DFT results

compound & symmetry & case & method & remark & result \\
\hline
RuY2 & I4/mmm, #139 & - & r2SCAN+rVV10 & - & incompressibility 65 GPa \\
AcSCl & F-43m, #216 & (111) in-plane biaxial strain of -1% & hybrid DFT (HSE06) & - & calculated band gap Eg 4.76 eV \\
In3Pt2NiY3 & P-62m, #189 & - & DFT (r2SCAN) & - & reflection dip wavelength λ_dip 660 nm; R at the reflectance dip 47 % \\
HoTbNa2S4 & P2/m, #10 & - & DFT (r2SCAN) & - & electron mass 4° off the a-axis 0.50 mₑ; electron effective mass along [010] 0.51 mₑ; electron m* at 4° relative to the a–b plane normal 0.74 mₑ \\
Mo2N3 & Cm & neutral N interstitial, 30-atom cell & hybrid DFT (HSE06) & doubtful: the moment doesn't fit the electron count, so bands are partly filled on this k-mesh & total spin moment per cell 1.25 Bohr magnetons; largest local magnetic moment (spin contribution) 0.552 Bohr magnetons \\
PbHg3S2Se2 & Cmm2, #35 & - & DFT (PBEsol) & - & median energy of optical excitations 3.236 eV \\
Sc4C2AsS & P-6m2, #187 & - & DFT (r2SCAN) & - & ωp 3.63 eV; Fermi-surface rms average of vF 8.23 ×10⁵ m/s; bulk resistivity × electron mean free path 31.1 ×10⁻¹⁶ Ω m²; lowest free-carrier plasma energy 0.25 eV; maximum plasma frequency 4.44 eV; ρ0λ along the best axis 20.8 ×10⁻¹⁶ Ω m² \\
GaBaAsO & P6_3mc, #186 & - & hybrid DFT (HSE06) & - & calculated smallest direct gap 1.71 eV; calculated band gap including spin-orbit coupling 1.61 eV \\